Calculated properties

[r²SCAN] Ba2PdGa2 (No. 12): Ba 5d contribution to N(EF) in states per eV per Ba atom = 0.60, Pd 4d contribution to N(EF) in states per eV per Pd atom = 0.22, Ga 4s contribution to N(EF) in states per eV per Ga atom = 0.038, Ga 4p contribution to N(EF) in states per eV per Ga atom = 0.85
[r2SCAN and r2SCAN+rVV10] CsBr3 (No. 62): high-frequency dielectric constant ε∞ = 3.47, lattice contribution to the static dielectric constant = 2.88, optical refractive index = 1.86, double refraction = 0.405, below-bandgap Fresnel reflectance = 0.091, high-frequency polarizability α∞ = 16.3 Å³ per formula unit